Calculated properties

We ran r2SCAN with HSE06 band edges on Te$_{Bi}$ in antiperovskite Ca$_3$BiN in #221 (at the allowed chemical potentials that minimize its formation energy) and found that its formation energy (E$_F$ = E$_g$/2) is -0.41 eV. When Sb$_{Te}$ in zinc-blende ZnTe (at the allowed chemical potentials that minimize its formation energy) is calculated with r2SCAN+rVV10 with HSE06 band edges (remark: further charges may be stable), the formation energy (E$_F$ = E$_g$/2) is 0.14 eV. When V$_{Se}$ in BaAgSeF in #129 (at the allowed chemical potentials that minimize its formation energy) is calculated with r2SCAN with HSE06 band edges, the formation energy (E$_F$ = E$_g$/2) is 1.75 eV. When interstitial Ga in chalcopyrite AgGaS2 in I-42d (in the growth that favours it most) is calculated with r2SCAN with HSE06 band edges (remark: further charges may be stable), the formation energy (E$_F$ = E$_g$/2) is 2.30 eV. When V$_{Zn}$ in ordered Hg$_{0.25}$Zn$_{0.75}$Te in #31 (Wyckoff position 2a at (0, 0.83, 0.5), chemical potentials most favourable to the defect) is calculated with r2SCAN+rVV10 with HSE06 band edges, the formation energy (E$_F$ = E$_g$/2) is 0.35 eV. When Ga$_{In}$ in zinc-blende indium phosphide in #216 (at the allowed chemical potentials that minimize its formation energy) is calculated with r2SCAN+rVV10 with HSE06 band edges, the formation energy (E$_F$ = E$_g$/2) is 0.18 eV. When Se$_{i}$ in Cd$_4$BeSe$_5$ in #82 (at the allowed chemical potentials that minimize its formation energy) is calculated with r2SCAN+rVV10 with HSE06 band edges, the formation energy (E$_F$ = E$_g$/2) is 1.86 eV. We ran r2SCAN+rVV10 with HSE06 band edges on S$_{Sb}$ in Sb$_2$Te$_2$S in #166 (at the allowed chemical potentials that minimize its formation energy) and found that its formation energy (E$_F$ = E$_g$/2) is 1.36 eV.